{"formula": "ZnPdIrHf", "sg": "No. 216", "xc": "r2SCAN", "density of states at the Fermi energy [per eV per atom]": 0.46}
{"formula": "Pd10SeS7", "sg": "P1", "case": "+1% uniaxial strain along [010]", "xc": "PET-OMat-S (machine-learned potential)", "ΔE vs. the undeformed cell [meV/atom]": 0.341, "longitudinal stress in uniaxial tension (+) or compression (−) [GPa]": 0.664}
{"formula": "PdTi2HfN", "sg": "No. 123", "xc": "r2SCAN", "ε″ (interband, 3 eV)": 10, "ε″ (interband, 5 eV)": 9.4}
{"formula": "amorphous Hf95Al5 oxide", "xc": "r2SCAN+rVV10", "remark": "a learned potential made the glass; this method failed its lab check; its conductivities tend to be low", "Allen–Feldman thermal conductivity κAF at 300 K [W/mK]": 0.838, "thermal diffusivity (300 K) [mm²/s]": 0.331}
{"formula": "rock-salt ThP (100) deposited on tetragonal ZnGeAs2 (100)", "xc": "r2SCAN+rVV10", "remark": "this method failed a lab check: work of separation", "work of interfacial separation [J m⁻²]": 1.57}
{"formula": "cubic LaMg2 (111) deposited on tetragonal MgAs4 (100)", "xc": "r2SCAN+rVV10", "remark": "this method failed a lab check: work of separation", "work of interfacial separation [J m⁻²]": 1.93}
{"formula": "Ba2Si3O8", "sg": "P21", "case": "at 600 K", "xc": "r2SCAN", "wavenumber below which vibrational modes carry 50% of the heat current [cm⁻¹]": 50, "wavenumber below which vibrational modes carry 90% of the heat current [cm⁻¹]": 593}
{"formula": "Pt3Rh3Mg4In2", "sg": "P4/mmm", "case": "1 + 1 superlattice", "xc": "r2SCAN+D3(BJ)-ATM", "remark": "doubtful", "electronic density of states near the Fermi level (within about 0.4 eV) [states/eV per atom]": 0.246}
{"formula": "Pd4MgCa2Ge3", "sg": "No. 115", "xc": "r2SCAN", "CIELAB lightness L*": 83, "a* (CIELAB colour)": -2, "CIE 1976 b* coordinate": 16, "CIELAB chroma C*": 16}
{"formula": "CaLaPt", "sg": "F-43m", "xc": "r2SCAN", "calculated Eg^SOC [eV]": 0.00}
{"formula": "CuCa5", "sg": "No. 51", "xc": "r2SCAN", "V/N [Å³/atom]": 36.2}
{"formula": "InZnY4O", "sg": "No. 63", "xc": "r2SCAN", "Re εr at 633 nm wavelength": -3.0, "ε″(633 nm)": 16}
{"formula": "Hf3O3N2", "sg": "No. 8", "case": "300 K", "xc": "r2SCAN", "wavenumber below which vibrational modes carry 50% of the heat current [cm⁻¹]": 55, "wavenumber below which vibrational modes carry 90% of the heat current [cm⁻¹]": 150}
{"formula": "PdZnSrGe2", "sg": "No. 119", "xc": "PET-MAD-S 1.6 (machine-learned potential)", "B0 [GPa]": 75}
{"formula": "PbB2S4", "sg": "No. 66", "xc": "r2SCAN", "E(VB) − E(VB−1) [eV]": 0.55}
{"formula": "Au3Ir2Zr3", "sg": "No. 189", "xc": "r2SCAN", "ε″ (interband, 3 eV)": 16, "ε″ (interband, 5 eV)": 10}